{"compound": "Sm3VSb5", "space_group": "P63/mcm", "method": "PBE", "unit-cell volume [Å³]": 470.7, "number of formula units Z": 2}
{"compound": "Y3In3Si", "space_group": "Imm2", "method": "PBEsol", "unit cell volume [Å³]": 348.7, "number of atoms in the cell": 14}
{"compound": "Ba2GeSe4", "space_group": "P21/m", "method": "PBEsol", "volume of the unit cell [Å³]": 419.3, "number of formula units Z": 2}
{"compound": "WHfVO6", "space_group": "P312", "method": "PET-OMat-S (machine-learned potential)", "remark": "not the ground state", "volume of the conventional unit cell [Å³]": 104.0, "number of atoms in the cell": 9}
{"compound": "TiAl", "space_group": "R-3m", "method": "LDA", "unit cell volume (hexagonal axes, Z = 3) [Å³]": 95.16}
{"compound": "WTiNb2O8", "space_group": "Cm", "method": "r²SCAN", "unit cell volume [Å³]": 307.8, "number of formula units Z": 2}
{"compound": "Li5HBr3F", "space_group": "Cm", "method": "SevenNet-l3i5 (machine-learned potential)", "unit cell volume [Å³]": 393.9, "number of atoms in the cell": 20}
{"compound": "NbVCo6", "space_group": "R3m", "method": "PBE", "volume of the conventional unit cell (hexagonal axes) [Å³]": 824.4, "number of formula units Z": 9}
{"compound": "Pb6S5Se", "space_group": "C2/m", "method": "PET-OMat-S (machine-learned potential)", "unit cell volume [Å³]": 661.8, "number of formula units Z": 2}
{"compound": "LiNbOsSn", "space_group": "F-43m", "method": "r²SCAN", "unit cell volume [Å³]": 253.5, "number of formula units Z": 4}
{"compound": "Sn2GePb9", "space_group": "P3m1", "method": "r2SCAN+rVV10", "conventional cell volume [Å³]": 458.6, "number of formula units Z": 1}
{"compound": "Ba2CaB2O6", "space_group": "R-3m", "method": "MACE-MPA-0+D3(BJ) (machine-learned potential)", "volume of the unit cell (hexagonal axes) [Å³]": 463.9, "number of formula units Z": 3}